DFT results

crystal  space group  system  method  result
strontium europium manganese oxide SrEuMnO4  I4mm, no. 107  Eu-151 Moessbauer spectrometry  DFT (r2SCAN)  Eu Mössbauer isomer shift with respect to EuF3 -6.6 mm/s
europium indium niobium oxide Eu2InNbO6  P2_1/c, no. 14  Eu-151 Moessbauer spectrometry  DFT (r2SCAN)  Eu Mössbauer isomer shift with respect to EuF3 -11.2 mm/s; Eu quadrupole interaction eQV_zz -12.97 mm/s; electric field gradient Vzz at Eu -10.3 ×10²¹ V/m²; quadrupole asymmetry parameter for europium 0.14